Computed values

| compound | space group | functional | result |
|---|---|---|---|
| rock-salt LaN | Fm-3m | revPBE | conventional cell volume 153.3 Å³; number of formula units Z 4; volume per atom 19.16 Å³ |
| Ti₂AgGa | Fm3̄m | rMS-RPBEl | conventional cell volume (16 atoms) 263.9 Å³; volume per atom 16.49 Å³ |
| NbMoO4 | P212121 | r2SCAN+U | conventional cell volume (Z = 4) 300.7 Å³; volume per atom 12.53 Å³ |
| fluorite-type SrBr₂ | - | PET-OMat-S (machine-learned potential) | conventional cell volume (Z = 4) 415.1 Å³ |
| Ni₃Cu₆Ag₂Au₂Al₆ | I4/mmm | r²SCAN | conventional cell volume 501.2 Å³; number of formula units Z 2; volume per atom 13.19 Å³ |
| Ta5MoSi2 | P-4m2 | mBEEF | conventional cell volume 125.8 Å³; number of atoms in the cell 8 |
| MoRh₄Pt₄ | I4/mmm | r²SCAN | conventional cell volume 261.5 Å³; number of formula units Z 2 |
| Ruddlesden–Popper K₂SrTa₂O₇ | - | GGA-PBEsol | conventional cell volume 343.3 Å³; number of atoms in the cell 24; volume per atom 14.31 Å³ |
| LiSrH₂I | I4mm | r²SCAN | conventional cell volume (Z = 2) 217.9 Å³ |
| PtCu₂ | P3̄m1 | GGA-PBEsol | conventional cell volume 38.51 Å³; number of atoms in the cell 3 |
| MoBe₃B₂ | P6/mmm | GGA-PBEsol | conventional cell volume 47.94 Å³; number of formula units Z 1 |
| BaVO₃ | Cmc2₁ | r2SCAN+U | conventional cell volume (Z = 4) 360.8 Å³; volume per atom 18.04 Å³ |